DFT results

1. Cr2TiO8 (#164), (0001) slab: r2SCAN+U+rVV10 surface semilocal ionization energy 8.78 eV, surface electron affinity (semilocal DFT) 6.86 eV
2. KLiO (#64), (100) slab: r2SCAN+rVV10 surface semilocal ionization energy 1.80 eV, surface electron affinity (semilocal DFT) -1.51 eV
3. KMg3Sn2Sb3O15 (#147), (0001) slab: r2SCAN+rVV10 surface semilocal ionization energy 3.71 eV, surface electron affinity (semilocal DFT) 0.47 eV
4. SrY2Al2O7 (I4/mmm), (001) surface: r2SCAN+rVV10 (remark: from the mean of two faces 2.1 eV apart) surface semilocal ionization energy 5.20 eV, surface electron affinity (semilocal DFT) 0.80 eV